[DFT-r2SCAN] tetragonal Sr3Ru2O7: unit cell volume = 315.0 Å³, number of atoms in the cell = 24
[optB88-vdW] CSe2 [Pa-3, cubic]: cell volume = 356.0 Å³, number of atoms in the cell = 12, volume per atom = 29.67 Å³